[r2SCAN+rVV10 with HSE06 band edges] MnAs(10-10) on Mg2Si(111) (remark: this method failed a lab check: a barrier's change between two metals on one substrate): electron barrier = 0.08 eV, hole barrier = 0.46 eV
[r2SCAN with hybrid band edges] amorphous Sc0.8Hf0.2O1.6 on 4H-SiC (remark: a learned potential made the glass; this method failed a lab check: barrier for electrons): electron barrier = 0.547 eV
[r2SCAN+rVV10 with HSE06 band edges] Pnma Ni3B(010) on R-3m B6O(10-11) (remark: this method failed a lab check: a barrier's change between two metals on one substrate): electron barrier = 1.30 eV, hole barrier = 1.50 eV
[r2SCAN with HSE06 band edges] Er on AlGaSb2(110) (remark: this method failed a lab check: a barrier's change between two contacts on one III–V crystal; this method failed a lab check: a barrier's change between two nitrides or other such compounds on Si or Ge; 4f levels left out): electron barrier = 0.244 eV, hole barrier = 0.604 eV
[r2SCAN with HSE06 band edges] Zr2Si on Si(111), with segregated H (remark: this method failed its lab check): electron barrier = 0.42 eV, hole barrier = 0.70 eV